Calculations on orthorhombic Ta₂Nb₃Bi (Amm2, No. 38) with r2SCAN yield a cell volume (12 atoms) of 227.9 Å³.
With r2SCAN, we obtain for cubic VGe (P2₁3, No. 198) a volume of the unit cell (Z = 4) of 113.5 Å³.
Calculations on tetragonal URu₂Si₂ (I4/mmm, No. 139) with r2SCANh yield a cell volume (Z = 2) of 165.5 Å³ and a volume per atom of 16.55 Å³.
Calculations on tetragonal Sc₆IrRu₃Tl₂ (I4mm, No. 107) with r2SCAN yield a unit cell volume of 444.8 Å³ and a number of formula units Z of 2.
With r2SCAN, we obtain for tetragonal TaNbCo₄Mo₂ (P-4m2, No. 115) a cell volume V of 106.7 Å³, a number of formula units Z of 1 and a volume per atom of 13.34 Å³.
Calculations on orthorhombic SmCo₂Si (Pnma, No. 62) with PBE yield a unit cell volume of 249.0 Å³ and a number of atoms in the cell of 16.
With SevenNet-l3i5 (machine-learned potential), we obtain for MgPt2Ni (I4/mmm) a volume of the unit cell of 116.9 Å³ and a number of formula units Z of 2.
With r2SCAN+rVV10, we obtain for orthorhombic Ba₂Bi₂Sb (Imm2, No. 44) a unit cell volume of 375.4 Å³, a number of atoms in the cell of 10 and a volume per atom of 37.54 Å³.
With RPBE, we obtain for tetragonal caesium bifluoride a volume of the unit cell of 331.5 Å³, a number of formula units Z of 4 and a volume per atom of 20.72 Å³.
Calculations on In3BiSe (P21/m) with PBEsol yield a cell volume V of 290.0 Å³, a number of formula units Z of 2 and a volume per atom of 29.00 Å³.
With optB86b-vdW, we obtain for orthorhombic Be₂PdBr₆ (Pmna, No. 53) a unit cell volume (Z = 2) of 469.3 Å³.
Calculations on BN (F-43m) with revPBE+D3 yield a unit cell volume (8 atoms) of 46.72 Å³ and a volume per atom of 5.840 Å³.